F8HfSn2 (#12), under biaxial strain of -1.5% in the (001) plane
functional: GW (G₀W₀@HSE06)
theoretical band gap Eg: 6.8 eV

S3ScU (#63)
functional: r2SCAN meta-GGA
distance between the nearest scandium and sulfur atoms: 2.51 Å
distance between the nearest uranium and sulfur atoms: 2.77 Å

CrO6TbTe(10-10) surface (#163), terminated by Cr (out of CrTe) over a half-occupied layer of O, a half-occupied layer of O, Te (out of CrTe) and Tb2O4
functional: r²SCAN+U
remark: 4f levels left out
E − E_VBM of occupied surface states: 0.13 eV
lowest empty surface level below the bottom of the conduction band: 0.98 eV
mean of the two principal surface stresses (tension positive): -0.3 N/m

zinc-blende AlAs (F-43m), C on As's site
functional: HSE06 hybrid DFT
remark: shallow levels aren't counted
sole stable charge state q: -1 e

CuGa2PtSr(103) surface (#129), terminated by CuGa over Pt
functional: r2SCAN meta-GGA
outward relaxation of surface Cu atoms relative to the slab center: -0.31 Å
outward relaxation of surface Ga atoms relative to the slab center: -0.11 Å

Ge2Pd2Sm (#139)
functional: r2SCAN meta-GGA
resistivity ρa at room temperature: 30 μΩ-cm
c-axis resistivity at room temperature: 12 μΩ-cm

CdCuMgSe4Zn (#82), P = 6 GPa
functional: DFT (PBEsol)
lowest zone-centre optic mode frequency (negative when imaginary): 40.44 cm-1

GaO5SrTa (#15), Li incorporated on the Sr sublattice (Li_Sr)
functional: r²SCAN with HSE06 band edges
emission FWHM at room temperature for electron capture in charge state 0: 0.74 eV

Co2Ge7Y3 (#65)
functional: r2SCAN meta-GGA
DOS at EF: 0.49 per eV per atom

Ni3C(01-12) (R-3c) deposited on Hf2Ge(211) (I4/mcm)
functional: r²SCAN+rVV10
work of separation: 4.19 J/m^2
shortest distance across the interface: 2.29 Å
work function difference (Ni3C minus Hf2Ge): 0.35 eV

PbC10N2H8Br2 (#12)
functional: r²SCAN+rVV10 and r²SCAN
strongest IR peak position: 1633 cm-1
band strength A of the most intense IR absorption: 332 km/mol
summed IR intensity ΣI_IR: 1902 km/mol
ωLO,max: 3198 cm-1

Li2NaRh3Sn3Zr3 (#44)
functional: HISS
remark: doubtful
electron effective mass: 1.78 m_0

CaP3Sr3 (#198)
functional: r²SCAN+rVV10
shear modulus: 23.4 GPa
Young's modulus: 59.9 GPa
Poisson's ratio (μ): 0.28
mass density: 3.49 g/cm³
bulk modulus (K): 45.8 GPa
elastic anisotropy (universal index): 0.56

LaPtGe2 (Immm)
functional: r2SCAN meta-GGA
bare Drude plasma energy: 3.28 eV
minimum unscreened ħω_p over polarizations: 2.37 eV
lowest bulk plasmon energy: 15.23 eV
absorptance averaged over the solar spectrum in the opaque limit: 49 %
visible light transmittance of a 10 nm film: 26 %
width of the hyperbolic region: 0.00 eV

ordered Cd0.5Zn0.5Te(001) surface (#115)
functional: r²SCAN+rVV10
specific surface energy: 0.5 J/m^2

AlLa2Zn3 (#8)
functional: SG4
cell volume per atom: 22 Å³ per atom

SmTl (#123)
functional: r2SCAN meta-GGA
abs(ms) on Sm (SOC, no 4f moments): 0.19 Bohr magnetons

Al2AsMnO8 (#65), T/K = 600
functional: r²SCAN+U
lattice thermal conductivity: 14 W/mK
lattice thermal conductivity κl in the absence of isotopic disorder: 14 W/mK
κL at 100 nm grain size: 9.5 W/mK
lattice thermal diffusivity: 3.3 mm²/s
volumetric heat capacity at constant volume: 4.10 MJ/(m³ K)
heat-capacity-weighted relative anharmonic linewidth (% of phonon frequency): 2.0

Ba2O6TiZr (#99), 2/2 SL
functional: PET-OMat-S (machine-learned potential)
cell volume per atom: 14 Å³ per atom

WCl6 (R-3)
functional: r²SCAN+rVV10
formation energy per atom: -1.1 eV per atom
observed: formation enthalpy = -602.5 kJ/mol (298 K)

C14H13BN6ORuS (#2)
functional: r²SCAN+rVV10
B NQCC (absolute value): 1.37 MHz
highest pure quadrupole resonance frequency of boron: 0.685 MHz
oxygen electric field gradient (Vzz): 0.62 ×10²¹ V/m²
ηQ(O): 0.62
O NQCC (absolute value): 0.382 MHz
highest pure quadrupole resonance frequency of oxygen: 0.108 MHz

Cl6FeZr (#15)
functional: r²SCAN+U+rVV10
electron effective mass: 10.00 m_0

COSc2 (#59)
functional: r2SCAN meta-GGA
reflectance at 450 nm: 29 %
reflectance at 550 nm: 32 %
reflectance at 633 nm: 33 %
reflectance at 650 nm: 34 %

Fr2LiGdAt6 (Fm-3m)
functional: r²SCAN+rVV10
formation energy relative to the convex hull: 5 meV/atom
mass density: 6.74 g/cm³
formation enthalpy with spin-orbit coupling: -1.275 eV per atom

Al2Cu4Ni (#166), under uniaxial strain of +1.6% in the [11-20] direction
functional: DFT (PBEsol)
cell volume per atom: 12 Å³ per atom

2H-AgCoO2 (#194), O interstitial (O_i), under the most favorable growth conditions for the defect
functional: r²SCAN with HSE06 band edges
remark: further charges may be stable
formation energy (charge 0, Fermi level at VBM): 3.46 eV
formation energy (charge -1, Fermi level at VBM): 5.89 eV

akimotoite (MgSiO3) (R-3)
functional: r2SCAN meta-GGA
theoretical lowest direct bandgap: 7.21 eV
observed: MgSiO3 (enstatite, Pbca): band gap = 8.8 eV (300 K, normal-incidence specular reflectance)

As4HfLa2Y (#10)
functional: r²SCAN+rVV10
C46: 25.0 GPa

Al4BaRu (#51)
functional: r2SCAN meta-GGA
remark: metallic, and in good metals electrons carry most of the heat
K/G: 1.69
longitudinal acoustic velocity: 4.76 km/s
S-wave velocity VS: 2.74 km/s
average elastic wave velocity vm: 3.04 km/s
Debye characteristic temperature: 324 K
glass limit of κ_lat: 0.73 W/mK

AuNiSi2Y (#119)
functional: r2SCAN meta-GGA
Y 4d projected DOS at the Fermi level (states/eV per Y atom): 0.44
Ni 3d projected DOS at the Fermi level (states/eV per Ni atom): 0.55
Au 5d projected DOS at the Fermi level (states/eV per Au atom): 0.10
Si 3p projected DOS at the Fermi level (states/eV per Si atom): 0.22

Se2Te (#5)
functional: r²SCAN and r²SCAN+rVV10
remark: signs depend on the cell's orientation
r22: -19.7 pm/V
r61: 8.15 pm/V
r12: 5.71 pm/V
r63: 4.56 pm/V
r32: -2.48 pm/V
r43: -2.37 pm/V

Sb2SnTe4 (#166), -1.5% [1-100] uniaxial strain, lateral dimensions fixed
functional: r²SCAN+rVV10
lowest zone-centre optic mode frequency (negative when imaginary): 33.53 cm-1